DFT results

amorphous silicon zirconium oxynitride (Si0.75Zr0.25O1.607N0.262)
functional: r²SCAN+rVV10
remark: a learned potential made the glass
vibrational entropy at 300 K: 1.78 k_B per atom
zero-point energy: 96.4 meV atom⁻¹

amorphous Al51Si37P12 oxide
functional: r²SCAN+rVV10
remark: a learned potential made the glass
vibrational entropy at 300 K: 1.68 k_B per atom
zero-point energy: 99.1 meV atom⁻¹

amorphous Ge0.35Te0.29Sb0.24S0.12
functional: r²SCAN+rVV10
remark: a learned potential made the glass
vibrational entropy at 300 K: 5.18 k_B per atom
zero-point energy: 24.0 meV atom⁻¹

amorphous Si42Ti32Ge26 oxide
functional: r²SCAN+rVV10
remark: a learned potential made the glass
vibrational entropy at 300 K: 2.00 k_B per atom
zero-point energy: 88.7 meV atom⁻¹

amorphous Si51B27Ca22 oxide
functional: r²SCAN+rVV10
remark: a learned potential made the glass
vibrational entropy at 300 K: 1.84 k_B per atom
zero-point energy: 103 meV atom⁻¹

amorphous zinc tin indium oxide (Sn/(Zn+Sn+In) = 0.22, In/(Zn+Sn+In) = 0.15)
functional: r²SCAN+rVV10
remark: a learned potential made the glass
vibrational entropy at 300 K: 2.69 k_B per atom
zero-point energy: 60.6 meV atom⁻¹

amorphous Si89B6Al5 oxynitride with 45% N
functional: r²SCAN+rVV10
remark: a learned potential made the glass
vibrational entropy at 300 K: 1.40 k_B per atom
zero-point energy: 109 meV atom⁻¹

amorphous Si55B29H11C5 at 2.268 g/cm³
functional: r²SCAN+rVV10
remark: a learned potential made the glass
vibrational entropy at 300 K: 1.76 k_B per atom
zero-point energy: 98.8 meV atom⁻¹

amorphous C50Si50 at 2.539 g/cm³
functional: r²SCAN+rVV10
remark: a learned potential made the glass; the glass is under strong stress
vibrational entropy at 300 K: 1.37 k_B per atom
zero-point energy: 95.4 meV atom⁻¹

amorphous Ta0.5Ti0.29Al0.21Ox
functional: r²SCAN+rVV10
remark: a learned potential made the glass
vibrational entropy at 300 K: 2.20 k_B per atom
zero-point energy: 76.2 meV atom⁻¹

amorphous Ta0.56Ti0.37Sc0.07Ox
functional: r²SCAN+rVV10
remark: a learned potential made the glass
vibrational entropy at 300 K: 2.31 k_B per atom
zero-point energy: 72.8 meV atom⁻¹

amorphous indium tin oxide (Sn/(In+Sn) = 0.29)
functional: r²SCAN+rVV10
remark: a learned potential made the glass
vibrational entropy at 300 K: 2.59 k_B per atom
zero-point energy: 62.8 meV atom⁻¹